DFT results

Calculations on TaAgPtZn in I-4m2 with r2SCAN yield a lowest optical phonon at the zone centre (negative if imaginary) of 104.8 cm⁻¹.
Calculations on B2NP in P-4m2 ((110) plane strained biaxially by -1.5%) with GFN1-xTB (tight binding) yield a lowest optical phonon at the zone centre (negative if imaginary) of 231.4 cm⁻¹.
Calculations on Ca2AgAs in Fm-3m with r2SCAN yield a lowest optical phonon at the zone centre (negative if imaginary) of 75.59 cm⁻¹.
With PBEsol, we obtain for VTaP2 in P-3m1 (using the VWP2 cell parameters) a lowest optical phonon at the zone centre (negative if imaginary) of 217.8 cm⁻¹, a resistivity from phonons at 300 K (in the basal plane) of 24.60 μΩ cm, a resistivity from phonons at 300 K (along c) of 24.00 μΩ cm, an electron-phonon coupling constant λ of 0.267 and an electrons' mean free path at 300 K of 7.267 nm.
With r2SCAN, we obtain for ordered Mg0.25Cd0.75S0.5Te0.5 in Pm a lowest optical phonon at the zone centre (negative if imaginary) of 30.90 cm⁻¹.
Calculations on Sr2LiO2Br in R-3m with r2SCAN+D4 yield a lowest optical phonon at the zone centre (negative if imaginary) of 53.47 cm⁻¹, a mean electronic relative permittivity of 3.074, a long-wavelength refractive index (mean over directions) of 1.753 and a birefringence (extraordinary less ordinary index) of -0.097.
With MACE-MPA-0 (machine-learned potential), we obtain for AuGa in P63/mmc (using the AuSn cell parameters) a lowest optical phonon at the zone centre (negative if imaginary) of -27.92 cm⁻¹.
With optB88-vdW, we obtain for Ca5Pd in P-62m a lowest optical phonon at the zone centre (negative if imaginary) of -35.17 cm⁻¹.
Calculations on Bi2Te3-type In2Te3 ([11-20] axis strained uniaxially by +3%) with r2SCAN+D3(BJ) yield a lowest optical phonon at the zone centre (negative if imaginary) of -47.08 cm⁻¹.
With SevenNet-l3i5 (machine-learned potential), we obtain for Cd2Hg2SeS2Te in Pm (-1% uniaxial strain along [010]) a lowest optical phonon at the zone centre (negative if imaginary) of 18.04 cm⁻¹.
Calculations on ordered Ta1.5Nb0.5W3Ni in Immm (using the Ta3W6NbMo2 cell parameters) with PET-OMat-S (machine-learned potential) yield a lowest optical phonon at the zone centre (negative if imaginary) of 87.94 cm⁻¹.
With PBEsol, we obtain for half-Heusler YNiBi (P = 2 GPa) a lowest optical phonon at the zone centre (negative if imaginary) of 158.7 cm⁻¹, a mean lattice thermal conductivity at 300 K of 9.914 W/(m K) and a mean lattice thermal conductivity at 300 K with a single isotope of each element of 10.02 W/(m K).
Calculations on CuHf2Bi3 in P-4m2 with vdW-DF-cx yield a lowest optical phonon at the zone centre (negative if imaginary) of 25.09 cm⁻¹.
Calculations on ordered FeSn0.5Ge0.5 in P4/mmm with r2SCAN yield a lowest optical phonon at the zone centre (negative if imaginary) of 83.49 cm⁻¹.
Calculations on BeCd3Se2Te2 in Cmm2 with PET-OMat-S (machine-learned potential) yield a lowest optical phonon at the zone centre (negative if imaginary) of 36.70 cm⁻¹, a mean lattice thermal conductivity at 300 K of 3.476 W/(m K) and a mean lattice thermal conductivity at 300 K with a single isotope of each element of 3.537 W/(m K).
Calculations on AgCd2GaSe4 in I-4 with PBEsol yield a lowest optical phonon at the zone centre (negative if imaginary) of 36.00 cm⁻¹.